- trigonal V6N (space group P-31m, no. 162): HSE conventional cell volume 84.85 Å³, number of atoms in the cell 7
- orthorhombic CsOsNO3 (space group Pnma, no. 62): MACE-MPA-0 (machine-learned potential) (remark: doubtful: it relaxed to a cell whose proportions differ from the given one's by over 8%) conventional cell volume (Z = 4) 524.9 Å³
- hexagonal AgSCN (space group P63mc, no. 186): r²SCAN conventional cell volume (Z = 2) 181.7 Å³
- monoclinic GeSnSeTe (space group Cm, no. 8): PET-OMAD-S (machine-learned potential) conventional cell volume (16 atoms) 420.4 Å³
- monoclinic KZrO3 (space group C2/m, no. 12): MACE-MPA-0 (machine-learned potential) conventional cell volume (20 atoms) 303.8 Å³
- orthorhombic NaGd2Se3 (space group Immm, no. 71): r²SCAN conventional cell volume 301.4 Å³, number of atoms in the cell 12
- Ag3Rh (space group Pm-3m): DFT-LDA conventional cell volume (Z = 1) 61.22 Å³
- orthorhombic TiPdZn2 (space group Imm2, no. 44): N12 conventional cell volume (8 atoms) 115.6 Å³
- trigonal CdZn5S6 (space group P3m1, no. 156): PET-OMAD-S (machine-learned potential) conventional cell volume 241.0 Å³, number of atoms in the cell 12, volume per atom 20.08 Å³
- tetragonal PtS (space group P42/m, no. 84): GGA-PBEsol conventional cell volume 269.6 Å³, number of formula units Z 8
- rhombohedral BaCu3 (space group R-3m, no. 166): r²SCAN conventional cell volume (hexagonal axes) 256.2 Å³, number of formula units Z 3
- orthorhombic Ta3VRu4 (space group Pmmm, no. 47): r²SCAN conventional cell volume 122.6 Å³, number of atoms in the cell 8, volume per atom 15.32 Å³